Crystal	Space group	Method	Calculated band gap [eV]
Ag4 Ga3 In1 Sb4	Pm, no. 6	hybrid DFT (HSE06)	0.0